Task: estimate the HSE06 hybrid DFT result for glassy La-Si-O (cation ratio La:Si = 58:42) (remark: a learned potential made the glass).
Answer: calculated electronic gap counting tail states 5.673 eV

Task: estimate the HSE06 hybrid DFT result for glassy Si22.6Y13.8O59.2N4.5 (remark: a learned potential made the glass).
Answer: calculated electronic gap counting tail states 5.164 eV

Q: What does HSE06 hybrid DFT give for glassy Si-La-Ti-O (cation ratio Si:La:Ti = 67:25:8) (remark: a learned potential made the glass)?
A: The calculated electronic gap counting tail states is 5.124 eV.

Task: estimate the HSE06 hybrid DFT result for glassy Al-Si-Mg-O (cation ratio Al:Si:Mg = 41:33:26) (remark: a learned potential made the glass).
Answer: calculated electronic gap counting tail states 5.184 eV

Q: What does HSE06 hybrid DFT give for glassy Si4N2O5 (remark: a learned potential made the glass)?
A: The calculated energy gap including localized tail states is 5.45 eV.

Task: estimate the r2SCAN meta-GGA result for glassy Si-Y-Al-O (cation ratio Si:Y:Al = 50:41:9) (remark: a learned potential made the glass).
Answer: calculated electronic gap counting tail states 4.613 eV

Q: What does HSE06 hybrid DFT give for amorphous Si89Al11 oxide (remark: a learned potential made the glass)?
A: The calculated electronic gap counting tail states is 6.454 eV.

Task: estimate the HSE06 hybrid DFT result for glassy Si-La-Ta-O (cation ratio Si:La:Ta = 67:25:8) (remark: a learned potential made the glass).
Answer: calculated electronic gap counting tail states 5.528 eV